DFT results

| formula | method | remark | work of separation per unit area [J/m2] |
|---|---|---|---|
| Ti5Si3(0001)/hexagonal MoTe2(0001) | r2SCAN+rVV10 | this method failed a lab check: work of separation | 1.31 |